Simulation summary

- cubic PdPt3 in #221: EAM (force field) isotropic aggregate V_S 1.824 km/s, θ_D^el 249.6 K